DFT results

* GaF3 in R-3c, Si on Ga's site, in the growth that favours it most: r2SCAN with HSE06 band edges (remark: further charges may be stable) formation energy E$_{f}$ of the defect with charge +1 for a Fermi level at the top of the valence band -5.41 eV, formation energy E$_{f}$ of the defect with charge 0 for a Fermi level at the top of the valence band 1.61 eV